- yttrium copper germanide Y$_3$Cu$_4$Ge$_4$ in No. 71: r²SCAN unit cell volume (Z = 2) 384.9 Å³, volume per atom 17.49 Å³
- intermetallic DyNiPt$_3$Al$_5$ in No. 156: r²SCAN unit cell volume (10 atoms) 173.9 Å³
- CaCu2GeSe4 in I-4: PET-OMat-S (machine-learned potential) volume of the conventional unit cell (Z = 2) 402.3 Å³
- ferroelectric lithium tantalate: GGA-PBE unit cell volume (hexagonal axes) 322.9 Å³, number of atoms in the cell 30
- intermetallic Y$_4$Pt$_3$ in No. 148: r²SCAN cell volume V (hexagonal axes, 42 atoms) 981.1 Å³
- YNbB4 in P6/mmm: r²SCAN unit cell volume (Z = 1) 62.52 Å³
- C16 Zr2Ni in I4/mcm: r²SCAN unit cell volume (12 atoms) 219.6 Å³
- MoP in P-6m2: GGA-PBE cell volume V 29.06 Å³, number of formula units Z 1, volume per atom 14.53 Å³
- L12-ordered CoPt$_3$: GGA-PBEsol volume of the conventional unit cell (4 atoms) 56.11 Å³, volume per atom 14.03 Å³
- potassium tantalum nitride KTaN$_2$ in No. 19: r2SCAN+rVV10 unit cell volume 291.4 Å³, number of formula units Z 4
- wurtzstannite copper zinc silicon selenide: SevenNet-0 (machine-learned potential) cell volume 349.9 Å³, number of atoms in the cell 16
- hafnium tantalum aluminum carbide Hf$_3$TaAl$_2$C$_2$ in No. 156: GGA-PBEsol volume of the unit cell 125.7 Å³, number of formula units Z 1
- Ca2CdPt4Ge3 in P-4m2: MS-B86bl unit cell volume (Z = 1) 194.3 Å³
- rubidium hydride (RbH) in No. 194: LDA cell volume V (4 atoms) 95.76 Å³, volume per atom 23.94 Å³
- sodium calcium indium bromide NaCa$_2$InBr$_6$ in No. 146: r2SCAN+rVV10 volume of the conventional unit cell (hexagonal axes) 974.5 Å³, number of atoms in the cell 30
- intermetallic VNi$_3$AlGa in No. 99: GGA-PBEsol volume of the conventional unit cell (6 atoms) 70.34 Å³
- ruthenium vanadium molybdenum nitride RuVMo$_2$N$_2$ in No. 38: r²SCAN cell volume V 140.3 Å³, number of atoms in the cell 12, volume per atom 11.69 Å³
- Ge$_3$Pb$_3$C$_2$ in No. 8: PET-OMat-S (machine-learned potential) cell volume V 354.5 Å³, number of atoms in the cell 16
- barium molybdenum sulfide Ba$_3$MoS$_6$ in No. 1: r²SCAN cell volume (80 atoms) 2298 Å³
- yttrium palladium telluride Y$_5$Pd$_2$Te$_2$ in No. 64: r2SCAN+rVV10 cell volume V (36 atoms) 940.7 Å³, volume per atom 26.13 Å³
- lithium barium plutonium bromide LiBaPu$_2$Br$_8$ in No. 10: r2SCAN+rVV10 unit cell volume 415.8 Å³, number of formula units Z 1
- Hf4BN2 in Imma: r²SCAN unit-cell volume 391.4 Å³, number of formula units Z 4
- scandium vanadate (ScVO$_4$) in No. 13: GGA-PBEsol volume of the conventional unit cell (12 atoms) 120.9 Å³, volume per atom 10.07 Å³
- BeZnS2 in Cm: BEEF-vdW conventional cell volume (8 atoms) 139.6 Å³, volume per atom 17.45 Å³
- magnesium beryllium zinc telluride Mg$_2$BeZn$_3$Te$_6$ in No. 156: PET-OMat-S (machine-learned potential) volume of the conventional unit cell (12 atoms) 360.3 Å³
- titanium nitride (TiN) in No. 194: GGA-PBE volume of the conventional unit cell 79.41 Å³, number of atoms in the cell 8
- intermetallic PdPtGa$_2$ in No. 164: r²SCAN unit-cell volume 67.36 Å³, number of formula units Z 1, volume per atom 16.84 Å³
- Ge3SiS8 in C2: r2SCAN+rVV10 volume of the conventional unit cell (48 atoms) 1158 Å³
- bismuth iron oxide Bi$_{14}$Fe$_{12}$O$_{39}$ in No. 5: r2SCAN+rVV10 cell volume V (130 atoms) 1858 Å³
- SrTiO3 in Amm2: MACE-MPA-0 (machine-learned potential) volume of the conventional unit cell (10 atoms) 123.7 Å³
- intermetallic K3AlBi2 in Ibam, #72: r2SCAN+rVV10 volume of the conventional unit cell (Z = 4) 937.9 Å³
- sodium tin sulfide NaSnS$_2$ in No. 166: r2SCAN+rVV10 unit cell volume (hexagonal axes, 12 atoms) 259.6 Å³, volume per atom 21.63 Å³